r²SCAN+rVV10 with HSE06 band edges run on strontium fluoride (111)/lead sulfide (100) stack, lattice match 2 finished: valence-band edge of the film above that of the substrate = -5.16 eV, conduction-band edge of the film above that of the substrate = 3.47 eV